Simulation summary

When BaCd2C3N6 in C2/m, no. 12 is calculated with MS0, the unit cell volume is 366.7 Å³, the number of atoms in the cell is 24 and the volume per atom is 15.28 Å³.
We ran MACE-MPA-0 (machine-learned potential) on Co2NiRuAl4 in Pmm2, no. 25 and found that its conventional cell volume (8 atoms) is 98.04 Å³ and its volume per atom is 12.26 Å³.
We ran PET-OMat-S (machine-learned potential) on TiSiCSn in P3m1, no. 156 and found that its volume of the conventional unit cell is 71.76 Å³ and its number of formula units Z is 1.
When Na7Mn2Cl8F3 in R-3m is calculated with r2SCAN+U, the unit cell volume (hexagonal axes, 60 atoms) is 1225 Å³.
When Fe2Co4Pd3Pt3 in Cm is calculated with PBEsol, the volume of the unit cell (Z = 2) is 313.7 Å³.
We ran AM05 on MgHgSe2 in R3m, no. 160 and found that its conventional cell volume (hexagonal axes) is 338.5 Å³ and its number of formula units Z is 3.
When niobium pentaiodide (NbI5) in P-1, no. 2 is calculated with PBEsol, the volume of the conventional unit cell is 446.6 Å³ and the number of atoms in the cell is 12.
When GaTeBr in P-3m1, no. 164 is calculated with r2SCAN+rVV10, the unit cell volume is 194.9 Å³ and the number of atoms in the cell is 6.
We ran PET-OMat-S (machine-learned potential) on fluorite-type strontium chloride and found that its volume of the unit cell (12 atoms) is 349.7 Å³.
We ran PBE on PtNiGa2 in P4/mmm, no. 123 and found that its unit cell volume (4 atoms) is 56.30 Å³.
We ran PBE on aluminum nitride (AlN) in F-43m, no. 216 and found that its unit-cell volume (Z = 4) is 85.22 Å³.
We ran OFR2 on cobalt disilicide (CoSi2) in C2/m, no. 12 and found that its unit-cell volume (Z = 4) is 148.9 Å³ and its volume per atom is 12.41 Å³.
We ran PBEsol on cesium silver bismuth bromide (Cs2AgBiBr6) in P4/mmm, no. 123 and found that its cell volume V (Z = 1) is 360.2 Å³.
We ran PBEsol on TaRuCN in P3m1 and found that its unit cell volume (Z = 1) is 42.01 Å³.
We ran PBE on Pb2ZrSnO6 in I4/m, no. 87 and found that its cell volume V (20 atoms) is 288.9 Å³.
When SnGe2SiO8 in C2/m, no. 12 is calculated with SevenNet-0+D3(BJ) (machine-learned potential), the unit cell volume is 233.9 Å³ and the number of atoms in the cell is 24.